| crystal | symmetry | case | functional | remark | transition level above valence band (+2/+1) [eV] | transition level below conduction band (+2/+1) [eV] | transition level above valence band (+1/0) [eV] | transition level below conduction band (+1/0) [eV] |
|---|---|---|---|---|---|---|---|---|
| calcium ferrite-type magnesium aluminate | Pnma | missing O atom (VO), on the 4c site with fractional coordinates (0.09, 0.25, 0.57) | r2SCAN with HSE06 band edges | further charges may be stable | 4.24 | 2.89 | 4.46 | 2.67 |